Computed values

Na3CoF6 (P21/c)
functional: r²SCAN+U
energy offset ΔE to the next same-spin valence band: 0.00 eV

IrSn2/diamond(001) stack
functional: DFT-r2SCAN
specific interface energy γ_i: 4.71 J/m²

SnIr2Se5 (P2/m)
functional: r²SCAN+rVV10
E_above_hull: 0.0 meV atom⁻¹
cohesive energy (E_coh): 4.48 eV per atom
ρ: 8.36 g/cm^3
formation energy with SOC: -0.454 eV per atom

Sn2SSeTe2 (P2)
functional: DFT-HSE06
calculated band gap E_g: 1.15 eV